Calculated properties

Crystal; Symmetry; System; experiment; Theory; Remark; Result
Ho2ReB6 (holmium rhenium boride); Pbam, No. 55; -; -; DFT (r2SCAN); -; "Ho 5d PDOS at EF (states/eV/Ho atom) 0.15; Re 5d PDOS at EF (states/eV/Re atom) 0.80; B 2p PDOS at EF (states/eV/B atom) 0.083"
CaSc2Zr3N6 (calcium scandium zirconium nitride); C2/m, No. 12; -; -; DFT (r2SCAN); -; "average Ca Bader charge 1.37 e; average Sc Bader charge 1.81 e; average Zr Bader charge 2.16 e; average N Bader charge -1.91 e"
Ti4Ge3Si; P21/m; at 600 K; -; DFT (r2SCAN); "metallic, and in good metals electrons carry most of the heat; by r2SCAN, their part is 24 W/(m K) at 300 K; the lattice part leaves out scattering by electrons, so may be too high"; "κ_lat (a axis) 6.4 W/(m·K); κph ∥ b 8.0 W/(m·K); lattice thermal conductivity along [001] 6.2 W/(m·K)"
LaRh2B2N; I4/mmm, No. 139; -; -; DFT (r2SCAN); -; enthalpy of formation -1.06 eV atom⁻¹
aluminum orthotantalate (AlTaO4); Cmmm, No. 65; -; -; RS-DDH; -; theoretical band gap 4.06 eV
Y3NiHg2In3 intermetallic; P-62m, No. 189; -; -; DFT (r2SCAN); -; "Y 4d PDOS at EF (states/eV/Y atom) 0.67; Ni 3d PDOS at EF (states/eV/Ni atom) 0.21; Hg 5d PDOS at EF (states/eV/Hg atom) 0.023; In 5s PDOS at EF (states/eV/In atom) 0.015; In 5p PDOS at EF (states/eV/In atom) 0.32"
CsLuFeO3; Cmcm; -; -; r2SCAN+U shifted to the HSE06 gap; -; "refractive index na at 589 nm 2.05; RI at 589 nm (along b) 1.87; refractive index nc at 589 nm 2.04"
YIn3Br6 (yttrium indium bromide); P2_1/c, No. 14; -; -; r2SCAN+rVV10 shifted to the HSE06 gap; -; "refractive index at 589 nm at 46° to the c axis 2.26; 589 nm refractive index along an indicatrix axis inclined at 17° to a 2.30; RI at 589 nm (along b) 2.32"
ScTiGe; P-62m; -; -; DFT (r2SCAN); -; "avg. Bader vol. (Sc) 12.3 Å^3; avg. Bader vol. (Ti) 14.7 Å^3; avg. Bader vol. (Ge) 28.9 Å^3"
NaSCN·2H2O; C2/c; -; -; r2SCAN+rVV10 shifted to the HSE06 gap; -; "photon energy hν at the 1 per micron onset of direct absorption 5.57 eV; theoretical absorption edge offset above Eg 0.27 eV; photon energy hν at the 10 per micron onset of direct absorption 5.84 eV; direct optical absorption coefficient α at λ = 589 nm 0.00 per μm; ideal solar cell efficiency η (thickness L = 0.5 μm, direct absorption) 0.0 %"
SrCaO2; P4/mmm; -; -; DFT (r2SCAN); -; "mass per unit volume 4.223 g cm⁻³; mean NN distance 2.502 angstrom; a-axis lattice constant 3.542 angstrom; unit-cell edge length c 5.005 angstrom; minimum Ca–neighbor distance d_min 2.502 angstrom"
ScPdGe; P-62m; -; -; DFT (r2SCAN); -; ρλ along the worst axis 18.9 ×10⁻¹⁶ Ω m²
ferroelectric orthorhombic hafnium dioxide; -; substitutional lanthanum on the hafnium site next to substitutional tantalum on the hafnium site; -; PBE0; "some electrons of La_Hf–Ta_Hf(-4) may be the host's own; La_Hf–Ta_Hf(-4) may not be converged; some electrons of La_Hf–Ta_Hf(-5) may be the host's own; La_Hf–Ta_Hf(-5) may not be converged"; charge-state transition level (4-/5-) referenced to the VBM 6.12 eV
K4GeSe4; P-43n, No. 218; substitutional nitrogen on the selenium site, site 8e at 0.4 0.4 0.4; -; r2SCAN+rVV10 with HSE06 band edges; -; free-to-bound emission linewidth at 300 K (hole capture in charge state -1) 0.50 eV
Pt5O8 (platinum oxide); F-43m, No. 216; -; -; DFT (r2SCAN); doubtful: the gap is so narrow that the bands may be inverted; conduction-band effective mass 1.18 mₑ
NiPd5 intermetallic; Cmmm, No. 65; -; -; DFT-PBEsol; -; "vL (polycrystal) 4.987 km s⁻¹; transverse sound velocity vt of the polycrystalline aggregate 2.366 km s⁻¹; ΘD (elastic) 329.1 K"
TiV2O7 (titanium vanadium oxide); C2, No. 5; -; -; r2SCAN+U; -; "mass per unit volume 3.05 g cm⁻³; energy above the convex hull of competing phases 46 meV atom⁻¹"
CrFe5Ni6 intermetallic; C2/m, No. 12; -; -; DFT (r2SCAN); -; "average Cr Bader charge 0.74 e; average Fe Bader charge 0.30 e; average Ni Bader charge -0.38 e"
monoclinic MoO2; P21/c; (010) surface; MoO2 (P21/c): work function 5.9 eV (photoemission spectroscopy); DFT (r2SCAN); -; vacuum work function 5.46 eV
BaAuBi2 intermetallic; Cmcm, No. 63; -; -; r2SCAN+rVV10; -; mean atomic volume 32.3 Å³ per atom
rhombohedral zinc metatitanate (10-14)/orthorhombic yttrium chromite (100) interface; -; -; -; r2SCAN+rVV10; -; "ideal work of separation (W_sep) 2.20 J m-2; minimum distance across the interface d_min 1.93 angstrom; interface dipole 0.58 eV"
CuGaCl4 (copper gallium chloride); P-42c, No. 112; -; -; r2SCAN+rVV10; -; "STH binding energy 0.21 eV; position of the hole polaron level relative to the valence band edge 0.54 eV; hole polaron migration barrier 0.08 eV"
Y6SnTe5 (yttrium tin telluride); C2/m, No. 12; -; -; r2SCAN+rVV10; -; "reflectivity at 450 nm 29 %; reflectivity at 550 nm 30 %; reflectivity at 633 nm 24 %; reflectivity at 650 nm 23 %"
Fr2NaAlSb2; Ibam; 121Sb Mössbauer spectrum; -; r2SCAN+rVV10; -; "Sb Mössbauer shift δ (w.r.t. InSb) 0.87 mm/s; Mössbauer quadrupole coupling of antimony 5.96 mm/s; principal EFG component Vzz at the Sb site -13.6 ×10²¹ V/m²; asymmetry parameter η of the Sb EFG tensor 0.35"
Ag2HgSiS4; Pmn2_1, No. 31; -; -; r2SCAN shifted to the HSE06 gap; -; "theoretical absorption edge offset above Eg 0.38 eV; photon energy hν at the 10 per micron onset of direct absorption 3.09 eV; direct optical absorption coefficient α at λ = 589 nm 1.7 per μm; ideal solar cell efficiency η (thickness L = 0.5 μm, direct absorption) 19.3 %"
Y3BiO7 (yttrium bismuth oxide); Cmcm, No. 63; -; -; DFT (r2SCAN); -; magnetization M 0.00 μ_B/atom
Ba5Cd2Sb4O2; C2/m, No. 12; -; -; r2SCAN+rVV10; -; "elastic tensor component C11 73.3 GPa; elastic tensor component C12 33.8 GPa; elastic tensor component C13 19.7 GPa; elastic tensor component C22 87.8 GPa; elastic tensor component C23 40.2 GPa; elastic tensor component C33 66.1 GPa"
rhombohedral elemental bismuth; -; +2% biaxial strain in the (10-10) plane; "unstrained Bi (R-3m): density 9.808 g/cm³ (298 K); unstrained Bi (hexagonal axes, R-3m): a = 4.546, c = 11.862 Å (298 K, asymmetric X-ray film method)"; DFT (r2SCAN); -; "unit-cell edge length c 12.61 angstrom; mass per unit volume 9.234 g cm⁻³; mean NN distance 3.061 angstrom; smallest first-neighbour distance of bismuth 3.061 angstrom; first-shell Bi bond distance (max.) 3.696 angstrom; perpendicular strain ε⊥ along the (10-10) normal -1.538 %"
CsK2Rb2F5 (cesium potassium rubidium fluoride); C2/m, No. 12; -; -; HSE06+BSE; -; "Eb (lowest direct exciton) 1.305 eV; spectral position of the lowest-energy bright exciton 6.463 eV; 589 nm refractive index with excitonic contributions included 1.498"
La2Cu3AuAl4 intermetallic; P-4m2, No. 115; -; -; DFT (r2SCAN); -; "average La Bader charge 1.49 e; average Cu Bader charge -1.65 e; average Au Bader charge -2.16 e; average Al Bader charge 1.03 e"
BaIrSi3 (barium iridium silicide); I4mm, No. 107; -; -; DFT (r2SCAN); -; bulk modulus B0 105 GPa
Mn3Sn; P63/mmc; -; -; RPBE; -; enthalpy of formation 0.07 eV atom⁻¹